Calculated properties

Compound	Space group	System	Functional	Remark	Result
trigonal ScHfCu2Sn2	P3m1	-	r2SCAN meta-GGA	-	optical dielectric constant (real part, 633 nm) 5.2; optical dielectric constant (imaginary part, 633 nm) 24
MgZr2Ti	P4/mmm	-	r2SCAN meta-GGA	-	plasma frequency 3.33 eV; rms electron group velocity at E_F 3.20 ×10⁵ m/s; ρλ 16.0 ×10⁻¹⁶ Ω m²; ω_p,min 3.00 eV; maximum plasma frequency 3.48 eV; ρλ product along the best axis 14.1 ×10⁻¹⁶ Ω m²
orthorhombic VCrNi6	Pmm2	-	r2SCAN meta-GGA	-	maximum sphere-projected spin moment 2.33 μ_B
VCuSi2	P4/nmm	-	r2SCAN meta-GGA	-	average interband ε₂ between 800 and 2500 nm 25
HfTiAu4	P4/mmm	-	r²SCAN with spin–orbit coupling	-	local orbital moment on Hf for spin quantisation along the a axis -0.005 μ_B
amorphous aluminum barium silicon calcium oxide (Ba/(Al+Ba+Si+Ca) = 0.24, Si/(Al+Ba+Si+Ca) = 0.17, Ca/(Al+Ba+Si+Ca) = 0.11)	-	-	r²SCAN with HSE06's shift	a learned potential made the glass	theoretical E_Tauc 5.678 eV; n(633 nm) 1.668
tetragonal YCo4Si6	I-42m	-	r2SCAN meta-GGA	-	abs. cross section per particle volume (small sphere in water, 400–700 nm) 7.7 μm²/μm³; abs. cross section per particle volume (small sphere in water, 700–1350 nm) 4.9 μm²/μm³
orthorhombic Sr2PtGe3	Fmmm	-	r2SCAN meta-GGA	-	dip position in the reflection spectrum 720 nm; reflectance R(λ_dip) 37 %
cubic Ta3Zn	Pm-3n	-	PET-MAD-S 1.6 (machine-learned potential)	-	incompressibility 159 GPa
orthorhombic PuHgInSb	Pmmm	-	r²SCAN+rVV10	-	absolute local spin moment on Pu including SOC 4.96 μ_B
orthorhombic Na2CuH3	Cmce	H vacancy defect, 8f site at (0, 0.16, 0.95), in equilibrium with the host's decomposition products	r²SCAN with HSE06 band edges	further charges may be stable	formation energy (E_F = E_g/2) 1.14 eV
delta-uranic oxide	-	-	HSE06 hybrid DFT	-	net magnetization 0.0 μ_B/atom